Calculated properties

HSE06 with spin–orbit coupling run on rhombohedral Bi₂GeSe₄ in R3m, no. 160 finished: S (undoped, 300 K) = 57 μV/K, S (undoped, 600 K) = 28 μV/K, S (undoped, 900 K) = 2 μV/K
HSE run on monoclinic MgAuF₆ in C2/c, no. 15 finished: maximum absolute site-projected moment within Au spheres = 0.43 Bohr magnetons, maximum absolute site-projected moment within F spheres = 0.20 Bohr magnetons
r²SCAN+rVV10 run on YP(100)/BeSe(100) interface, lattice match 2 (remark: this method failed a lab check: work of separation) finished: interface separation energy = 0.835 J m-2
rVV10 run on orthorhombic ScAuTe₃ in Cmc2₁, no. 36 finished: minimum optical phonon frequency ω_min at the Γ point (imaginary modes negative) = 28.42 cm⁻¹
PBEsol+DMFT at 600 K with a fixed double counting run on Ti3ZnN in Cmcm finished: spectral weight on magnetic ions normalised to the total at the poorer edge of the DMFT energy gap, assigned 0 if there is no gap or a broad band sets it = 0.00 %
MACE-MPA-0 (machine-learned potential) run on Ba3Ta2O8 in R-3m finished: formation energy = -3.1 eV per atom
r²SCAN run on monoclinic strontium carbonate (SrCO₃) in C2/m, no. 12 finished: number of electrons in occupied 2p states per C atom = 1.4, band center ε_2p − E_VBM of occupied C states = -5.97 eV, number of electrons in occupied 2p states per O atom = 4.9, band center ε_2p − E_VBM of occupied O states = -3.10 eV
r²SCAN run on cubic La₆Sn₂C in Fm3̄m, no. 225 finished: partial DOS of La 5d states at EF per eV and La atom = 0.79, partial DOS of La 4f states at EF per eV and La atom = 0.11, partial DOS of Sn 5s states at EF per eV and Sn atom = 0.009, partial DOS of Sn 5p states at EF per eV and Sn atom = 0.26, partial DOS of C 2p states at EF per eV and C atom = 0.081